Ag3SbSe2S2 [C2]; r2SCAN+rVV10 with HSE06 band edges; n-type doping limit below the CBM 0.02 eV